crystal & symmetry & functional & n(Nb 4d) per atom summed over filled states & normalized first moment of the occupied Nb 4d projected density of states about EF [eV] & n(Ir 5d) per atom summed over filled states & normalized first moment of the occupied Ir 5d projected density of states about EF [eV] & n(Zn 3d) per atom summed over filled states & normalized first moment of the occupied Zn 3d projected density of states about EF [eV] \\
\hline
NbIrZn & P-62m & r²SCAN & 4.5 & -2.47 & 8.1 & -3.06 & 9.9 & -7.24 \\